Computed values

* ZnSnF4 (P1, No. 1): r2SCAN isochoric heat capacity (50 K) 36.6 J/(mol K), isochoric heat capacity (100 K) 76.2 J/(mol K), isochoric heat capacity (200 K) 117.6 J/(mol K), isochoric heat capacity (298 K) 132.6 J/(mol K), isochoric heat capacity (600 K) 145.2 J/(mol K), isochoric heat capacity (1000 K) 148.2 J/(mol K)
* CuZn2AlSe4 (I-42m, No. 121): r2SCAN isochoric heat capacity (50 K) 63.2 J/(mol K), isochoric heat capacity (100 K) 125.6 J/(mol K), isochoric heat capacity (200 K) 172.8 J/(mol K), isochoric heat capacity (298 K) 186.4 J/(mol K), isochoric heat capacity (600 K) 196.0 J/(mol K), isochoric heat capacity (1000 K) 198.4 J/(mol K)